barium iridium nickel arsenide BaIrNiAs2 [I-4m2, tetragonal], (100) facet, 4.0 Å thick film
functional: PBEsol+DMFT
electronic heat capacity coefficient γ: 12.275 mJ/(mol K²)

CoPd2Al3 [P4/mmm], (110) surface, 8.2 Å film
functional: PBEsol+DMFT
electronic heat capacity coefficient γ: 12.912 mJ/(mol K²)